Calculated properties

We ran DFT (PBEsol) on BiCa<sub>2</sub>LaO<sub>6</sub> (space group C2/m) and found that its unit cell volume (Z = 2) is 299.9 Å³.
We ran BEEF-vdW on NSc<sub>2</sub> (space group P6<sub>3</sub>mc) and found that its conventional cell volume is 96.95 Å³ and its number of atoms in the cell is 6.